First-principles data

caesium tin bromide (P2_1/c) by r2SCAN+rVV10 → cell volume (20 atoms) 758.4 Å³